## K$_2$CdSn (Cmcm, no. 63)
r2SCAN meta-GGA results
convex hull distance ΔE$_{hull}$: 0.0 meV atom⁻¹
crystal binding energy relative to isolated atoms: 1.80 eV atom⁻¹
D$_{calc}$: 3.39 g/cm3
formation enthalpy with spin-orbit coupling: -0.295 eV atom⁻¹

## CsCoCrF$_6$ (C2/m, no. 12)
r2SCAN+U results
convex hull distance ΔE$_{hull}$: 0.0 meV atom⁻¹
D$_{calc}$: 4.25 g/cm3

## Cs4LiPu3O12 (I4/m)
r2SCAN+U results
convex hull distance ΔE$_{hull}$: 53 meV atom⁻¹
D$_{calc}$: 7.11 g/cm3

## FrFe2Cl6 (C2)
r2SCAN+U+rVV10 results
convex hull distance ΔE$_{hull}$: 104 meV atom⁻¹
D$_{calc}$: 3.07 g/cm3
formation enthalpy with spin-orbit coupling: -1.321 eV atom⁻¹